According to LDA, RuCo2 in P-3m1 (remark: another spin order may be lower) has a total magnetic moment of 2.56 μB/formula unit.

According to r²SCAN+U, tetragonal KPuSnCl6 in P4_2nm has a total magnetic moment of 5.00 μB/formula unit.